Mn2ZnAs2 (#72) by r²SCAN => unit-cell volume 418.4 Å³, number of formula units Z 4
Ta3B2 (#127) by LDA => volume of the conventional unit cell 121.3 Å³, number of atoms in the cell 10, volume per atom 12.13 Å³
Sr2CuNiCoFeN4 (#99) by r²SCAN => unit cell volume (Z = 8) 1109 Å³
zinc blende MgSe (#216) by PET-MAD-S 1.6 (machine-learned potential) => cell volume V 211.2 Å³, number of formula units Z 4
Ba3WS6 (#225) by PET-OMAD-S (machine-learned potential) => cell volume (40 atoms) 1132 Å³
CuAlTe2 (#115) by r2SCAN+rVV10 => unit cell volume 108.0 Å³, number of atoms in the cell 4
Eu(H2SO4)2(HSO4)2 (#2) by r2SCAN+rVV10 => conventional cell volume (Z = 1) 311.3 Å³, volume per atom 11.53 Å³
Y2Zn4Al3Ga (#21) by r²SCAN => cell volume V 361.1 Å³, number of formula units Z 2, volume per atom 18.05 Å³
Mg3ZnS4 (#156) by LDA => unit cell volume 167.7 Å³, number of formula units Z 1
full-Heusler ScCo2Sn by LDA => unit cell volume 221.3 Å³, number of formula units Z 4, volume per atom 13.83 Å³
BaBe3O4 (#190) by r²SCAN => cell volume V 172.6 Å³, number of atoms in the cell 16, volume per atom 10.79 Å³
BaNi3Zn2 (P6/mmm) by TM => unit cell volume 95.14 Å³, number of atoms in the cell 6
Mg3Hg3Se5Te (#12) by MACE-MPA-0 (machine-learned potential) => conventional cell volume (Z = 2) 576.9 Å³, volume per atom 24.04 Å³
SnWS2Se2 (P2/m) by rev-vdW-DF2 => unit cell volume (Z = 1) 135.0 Å³
NaCuO2 (#12) by GGA-PBE => unit cell volume (8 atoms) 97.74 Å³
PbSi2N4 (Cc) by revPBE+D3(BJ) => unit cell volume 328.6 Å³, number of formula units Z 4
Zr2GeO6 (P21/c) by r²SCAN => volume of the unit cell 777.6 Å³, number of atoms in the cell 72, volume per atom 10.80 Å³
Sn3Si2 (#74) by SCAN+rVV10 => volume of the unit cell 563.4 Å³, number of formula units Z 4
W5Ta (#65) by GGA-PBEsol => unit-cell volume 191.8 Å³, number of formula units Z 2
monoclinic ZrO2 (P21/c) by GGA-PBE => unit cell volume 144.4 Å³, number of atoms in the cell 12, volume per atom 12.03 Å³
Ba2TeF2 (#139) by r²SCAN => unit cell volume 269.2 Å³, number of atoms in the cell 10
MgZrSb (P4/nmm) by r²SCAN => unit cell volume (Z = 2) 139.6 Å³
Ag2AlGaSe2Te2 (C2) by GGA-PBEsol => volume of the conventional unit cell 431.0 Å³, number of atoms in the cell 16
BaSr3Ca2Tc2O12 (#81) by r²SCAN => cell volume 278.2 Å³, number of formula units Z 1, volume per atom 13.91 Å³
Mg3Hg3Se5S (#8) by GGA-PBE => cell volume V (24 atoms) 674.7 Å³
rock-salt LaS (Fm-3m) by r²SCAN => volume of the unit cell 204.2 Å³, number of atoms in the cell 8
FeAl3 (#136) by r²SCAN => unit cell volume 243.2 Å³, number of formula units Z 4
SrSn2Sb2 (#166) by mBEEF => unit cell volume (hexagonal axes) 486.0 Å³, number of atoms in the cell 15, volume per atom 32.40 Å³
Ba2GaO4 (#139) by AM05 => unit cell volume 214.3 Å³, number of formula units Z 2
InAlAsSb (#156) by GGA-PBEsol => unit cell volume 113.9 Å³, number of formula units Z 1, volume per atom 28.48 Å³
TlBa2TaO6 (#87) by r²SCAN => cell volume V (20 atoms) 299.0 Å³
Mg2Sn3O8 (#186) by HSE => unit cell volume (Z = 2) 314.6 Å³